Task: estimate the DFT-r2SCAN result for O7RbSbZn4 (space group P63mc, #186).
Answer: calculated energy gap 1.65 eV

Task: estimate the WC result for a (100) film of LaAuGaAl2 (about 9 Å thick ({100} on the underlying tetragonal axes)).
Answer: electronic DOS in a window of about ±0.2 eV centered on the Fermi energy 0.595 states/eV per atom